Task: estimate the GGA-PBEsol result for monoclinic Cd<sub>3</sub>Mg<sub>2</sub>SeS<sub>4</sub> (Cm).
Answer: cell volume 489.6 Å³ and number of formula units Z 2

Task: estimate the r²SCAN result for rhombohedral SnIn<sub>4</sub>AgS<sub>8</sub> (R3m).
Answer: unit cell volume (hexagonal axes, Z = 3) 981.5 Å³

Q: What does HSE give for rhombohedral Al<sub>2</sub>Ga<sub>2</sub>BAs<sub>5</sub> (R3m)?
A: The volume of the unit cell (hexagonal axes) is 632.7 Å³ and the number of formula units Z is 3.

Task: estimate the PET-MAD-S 1.6 (machine-learned potential) result for tetragonal Mo<sub>2</sub>W (P4/nmm).
Answer: cell volume (6 atoms) 95.18 Å³

Q: What does GGA-PBEsol give for tetragonal ScGeO (P4/nmm)?
A: The cell volume V is 92.10 Å³ and the number of formula units Z is 2.

Q: What does r²SCAN give for tetragonal Be<sub>3</sub>Ni<sub>9</sub>Si<sub>4</sub> (P4/mmm)?
A: The cell volume V (16 atoms) is 159.4 Å³.

Q: What does r2SCAN+rVV10 give for triclinic C<sub>22</sub>H<sub>16</sub>N<sub>2</sub>O (P1)?
A: The unit cell volume is 383.3 Å³ and the number of atoms in the cell is 41.

Task: estimate the r2SCAN+rVV10 result for monoclinic BeSb<sub>2</sub> (C2/c).
Answer: cell volume (Z = 16) 1241 Å³ and volume per atom 25.85 Å³

Q: What does SevenNet-0 (machine-learned potential) give for orthorhombic ordered Ta<sub>0.25</sub>Nb<sub>0.75</sub>N (Pmm2)?
A: The unit-cell volume is 88.45 Å³ and the number of atoms in the cell is 8.

Q: What does r2SCAN+rVV10 give for orthorhombic BiCa<sub>2</sub>Cs<sub>2</sub>Sb (Pmma)?
A: The conventional cell volume (Z = 2) is 522.1 Å³ and the volume per atom is 43.51 Å³.

Task: estimate the GGA-PBEsol result for tetragonal VGdO<sub>4</sub> (P4/nbm).
Answer: unit-cell volume 142.2 Å³ and number of atoms in the cell 12

Q: What does rigid-ion Morse (force field) give for rock-salt NiO (remark: not the ground state)?
A: The cell volume V is 73.54 Å³ and the number of atoms in the cell is 8.

Task: estimate the MACE-MPA-0 (machine-learned potential) result for tetragonal Pt<sub>2</sub>RuZr<sub>3</sub> (P4/mmm).
Answer: unit cell volume 111.5 Å³ and number of formula units Z 1

Task: estimate the LAK result for ScY2N3 (Immm).
Answer: unit-cell volume 167.4 Å³ and number of formula units Z 2

Task: estimate the HSE result for cubic Ir<sub>7</sub>Cu (Fm-3m).
Answer: volume of the unit cell 442.1 Å³, number of atoms in the cell 32 and volume per atom 13.81 Å³

Task: estimate the SevenNet-0 (machine-learned potential) result for cubic Pt<sub>2</sub>IrFe (Fm-3m).
Answer: conventional cell volume 234.1 Å³, number of formula units Z 4 and volume per atom 14.63 Å³

Q: What does GGA-PBE give for cubic Ga<sub>4</sub>PN<sub>3</sub> (P-43m)?
A: The volume of the conventional unit cell is 110.6 Å³, the number of formula units Z is 1 and the volume per atom is 13.83 Å³.

Task: estimate the PET-MAD-S 1.6 (machine-learned potential) result for CrB-type YSi.
Answer: cell volume V 174.0 Å³ and number of atoms in the cell 8

Q: What does SevenNet-l3i5 (machine-learned potential) give for rosiaite-type PbSb<sub>2</sub>O<sub>6</sub>?
A: The unit cell volume (Z = 1) is 137.6 Å³.

Q: What does r²SCAN give for AgCo4MnTe2Se6 (R3m)?
A: The unit cell volume (hexagonal axes) is 837.3 Å³ and the number of atoms in the cell is 42.

Task: estimate the r²SCAN result for tetragonal ZnCaBa (I4mm).
Answer: cell volume V 217.2 Å³ and number of atoms in the cell 6

Q: What does PBE+D3(BJ) give for monoclinic TaHfSSe<sub>3</sub> (Cm)?
A: The cell volume (Z = 2) is 261.7 Å³.

Task: estimate the GGA-PBEsol result for fluorite-type Sn<sub>2</sub>Pt.
Answer: cell volume (12 atoms) 268.6 Å³

Q: What does PBE0 give for MgLaCdIn (F-43m)?
A: The unit cell volume is 419.3 Å³ and the number of formula units Z is 4.